monoclinic La-Fe-Sn compound La₃Fe₂Sn₄ (space group C2/m)
functional: r²SCAN
states at the Fermi level per eV per atom of its element (La 5d): 0.61
states at the Fermi level per eV per atom of its element (La 4f): 0.058
states at the Fermi level per eV per atom of its element (Fe 3d): 0.84
states at the Fermi level per eV per atom of its element (Sn 5s): 0.017
states at the Fermi level per eV per atom of its element (Sn 5p): 0.18

hexagonal lanthanum iridium germanide (La₆IrGe₂) (space group P6̄2m)
functional: r²SCAN
states at the Fermi level per eV per atom of its element (La 5d): 1.31
states at the Fermi level per eV per atom of its element (La 4f): 0.16
states at the Fermi level per eV per atom of its element (Ir 5d): 0.48
states at the Fermi level per eV per atom of its element (Ge 4s): 0.030
states at the Fermi level per eV per atom of its element (Ge 4p): 0.27

tetragonal strontium lanthanum rhodium oxide (SrLaRhO₄) (space group I4mm)
functional: r²SCAN
states at the Fermi level per eV per atom of its element (Sr 4d): 0.006
states at the Fermi level per eV per atom of its element (La 5d): 0.005
states at the Fermi level per eV per atom of its element (La 4f): 0.001
states at the Fermi level per eV per atom of its element (Rh 4d): 0.19
states at the Fermi level per eV per atom of its element (O 2p): 0.022

monoclinic Ca-Ir-Zn compound Ca₄Ir₂Zn₃ (space group C2/m)
functional: r²SCAN
states at the Fermi level per eV per atom of its element (Ca 3d): 0.37
states at the Fermi level per eV per atom of its element (Ir 5d): 0.33
states at the Fermi level per eV per atom of its element (Zn 3d): 0.011

orthorhombic scandium nickel germanide (Sc₆Ni₁₈Ge₁₁) (space group Immm)
functional: r²SCAN
states at the Fermi level per eV per atom of its element (Sc 3d): 0.46
states at the Fermi level per eV per atom of its element (Ni 3d): 0.47
states at the Fermi level per eV per atom of its element (Ge 4s): 0.020
states at the Fermi level per eV per atom of its element (Ge 4p): 0.28

cubic Lu-Zn compound Lu₆Zn₂₃ (space group Fm3̄m)
functional: r²SCAN
states at the Fermi level per eV per atom of its element (Lu 5d): 0.68
states at the Fermi level per eV per atom of its element (Lu 4f): 0.001
states at the Fermi level per eV per atom of its element (Zn 3d): 0.008

orthorhombic La-Pd-Sn compound LaPdSn₂ (space group Cmcm)
functional: r²SCAN
states at the Fermi level per eV per atom of its element (La 5d): 0.62
states at the Fermi level per eV per atom of its element (La 4f): 0.095
states at the Fermi level per eV per atom of its element (Pd 4d): 0.22
states at the Fermi level per eV per atom of its element (Sn 5s): 0.045
states at the Fermi level per eV per atom of its element (Sn 5p): 0.28

orthorhombic magnesium manganese nitride (Mg₃MnN₄) (space group Pmn2₁)
functional: r²SCAN
states at the Fermi level per eV per atom of its element (Mn 3d): 1.16
states at the Fermi level per eV per atom of its element (N 2p): 0.37

orthorhombic Rh-Ga-Al compound Rh₅GaAl₂ (space group Pbam)
functional: r²SCAN
states at the Fermi level per eV per atom of its element (Rh 4d): 0.76
states at the Fermi level per eV per atom of its element (Ga 4s): 0.037
states at the Fermi level per eV per atom of its element (Ga 4p): 0.18
states at the Fermi level per eV per atom of its element (Al 3p): 0.082

ZrCoRuSi2 (space group I-4m2)
functional: r²SCAN
states at the Fermi level per eV per atom of its element (Zr 4d): 0.66
states at the Fermi level per eV per atom of its element (Co 3d): 0.58
states at the Fermi level per eV per atom of its element (Ru 4d): 0.42
states at the Fermi level per eV per atom of its element (Si 3p): 0.10

monoclinic Am₈Sb₃O₈ (space group C2/m)
functional: r²SCAN
states at the Fermi level per eV per atom of its element (Am 6d): 0.12
states at the Fermi level per eV per atom of its element (Am 5f): 1.36
states at the Fermi level per eV per atom of its element (Sb 5s): 0.041
states at the Fermi level per eV per atom of its element (Sb 5p): 0.49
states at the Fermi level per eV per atom of its element (O 2p): 0.14

Y2Ir4SnGe3 (space group P-4m2)
functional: r²SCAN
states at the Fermi level per eV per atom of its element (Y 4d): 0.59
states at the Fermi level per eV per atom of its element (Ir 5d): 0.41
states at the Fermi level per eV per atom of its element (Sn 5s): 0.023
states at the Fermi level per eV per atom of its element (Sn 5p): 0.37
states at the Fermi level per eV per atom of its element (Ge 4s): 0.031
states at the Fermi level per eV per atom of its element (Ge 4p): 0.29

rhombohedral gold tin telluride (AuSn₂Te) (space group R3̄m)
functional: r2SCAN+rVV10
states at the Fermi level per eV per atom of its element (Au 5d): 0.063
states at the Fermi level per eV per atom of its element (Sn 5s): 0.073
states at the Fermi level per eV per atom of its element (Sn 5p): 0.52
states at the Fermi level per eV per atom of its element (Te 5s): 0.040
states at the Fermi level per eV per atom of its element (Te 5p): 0.25

rhombohedral Sc-Nb-Fe compound ScNb₂Fe₉ (space group R3̄m)
functional: r²SCAN
states at the Fermi level per eV per atom of its element (Sc 3d): 0.23
states at the Fermi level per eV per atom of its element (Nb 4d): 1.00
states at the Fermi level per eV per atom of its element (Fe 3d): 0.38

monoclinic V-Cr-Pd compound V₂CrPd₈ (space group C2/m)
functional: r²SCAN
states at the Fermi level per eV per atom of its element (V 3d): 1.28
states at the Fermi level per eV per atom of its element (Cr 3d): 0.86
states at the Fermi level per eV per atom of its element (Pd 4d): 0.36

orthorhombic strontium tin selenide (SrSn₂Se₄) (space group Cmcm)
functional: r2SCAN+rVV10
states at the Fermi level per eV per atom of its element (Sr 4d): 0.081
states at the Fermi level per eV per atom of its element (Sn 5s): 0.24
states at the Fermi level per eV per atom of its element (Sn 5p): 0.052
states at the Fermi level per eV per atom of its element (Se 4p): 0.23